1. C14H14N4O6 (space group P-1): HSE06 calculated band gap 3.2 eV
2. La3Ge2 (space group P4/mbm, #127): r2SCAN calculated band gap 0.0 eV
3. La2IrO6 (space group P2_1/c, #14): r2SCAN TN 46 K, mean-field critical temperature 65 K, paramagnetic Curie–Weiss temperature -98 K, spin-wave bandwidth 14 meV, maximum magnon velocity v_max 8.3 km/s, slowest spin-wave velocity vsw 3.7 km/s
4. HfNi15Sn4 (space group P4/mmm): r2SCAN Sn 5p PDOS per atom integrated over occupied states 2.9, normalized first moment of the occupied Sn 5p projected density of states about EF -4.53 eV
5. RbNbB2O6 (space group Pmn2_1, #31): r2SCAN electron Fröhlich parameter αe 3.87, electron polaron binding energy 265 meV, polaronic electron mass 3.1 m0, average LO phonon energy 64 meV
6. Ti2AlB6 (space group P6/mmm, #191): r2SCAN optical dielectric constant (real part, 633 nm) 3.5, imaginary dielectric function ε2(633 nm) 22
7. NbVIr10 (space group C2/m, #12), lattice parameters set to ZrNbIr10 values: r2SCAN+SOC electronic DOS in a window of about ±0.4 eV centered on the Fermi energy 0.718 states/eV per atom
8. Hf2InN (space group R-3m, #166), O-for-N substitution (O_N), 1 out of 7: r2SCAN electronic DOS in a window of about ±0.4 eV centered on the Fermi energy 0.376 states/eV per atom
9. TaN (space group I4_1md, #109), electron carriers: HSE06 + spin-orbit coupling S at carrier concentration 1e+18 cm⁻³ and T = 300 K -520 μV/K, S at carrier concentration 1e+19 cm⁻³ and T = 300 K -324 μV/K, S at carrier concentration 1e+20 cm⁻³ and T = 300 K -143 μV/K, S at carrier concentration 1e+21 cm⁻³ and T = 300 K -58 μV/K
10. Tl2ZnSnTe4 (space group I-42m): r2SCAN+rVV10 Tl 6s PDOS per atom integrated over occupied states 1.9, mean energy of the filled thallium 6s states measured from the valence band edge -4.95 eV, Tl 6p PDOS per atom integrated over occupied states 1.1, Zn 3d PDOS per atom integrated over occupied states 10, mean energy of the filled zinc 3d states measured from the valence band edge -6.92 eV, Sn 5s PDOS per atom integrated over occupied states 1.4
11. Eu2MgNpO6 (space group C2/m, #12): r2SCAN+U (remark: One compound that might be among its lowest competing phases, Eu4Np3O12 (structure by analogy, space group P1, with 19 atoms in its primitive cell), went uncalculated, so the energy above the hull may be too low) distance to the convex hull 76 meV per atom
12. MgFeRhO4 (space group P4122): r2SCAN+U elastic stiffness constant C11 286 GPa, elastic stiffness constant C12 140 GPa, elastic stiffness constant C13 151 GPa, elastic stiffness constant C33 284 GPa, elastic stiffness constant C44 76.4 GPa, elastic stiffness constant C66 65.6 GPa